DFT results

Calculations on CrIr3 (space group No. 221) (+1% strain applied along the [111] axis) with MACE-MPA-0 (machine-learned potential) yield an energy relative to the unstrained cell of 2.649 meV/atom and a uniaxial stress, positive in tension of 5.998 GPa. Calculations on Heusler NbRu2Al (+1.6% strain applied along the [001] axis) with SevenNet-0 (machine-learned potential) yield an energy relative to the unstrained cell of 1.595 meV/atom and a uniaxial stress, positive in tension of 2.129 GPa.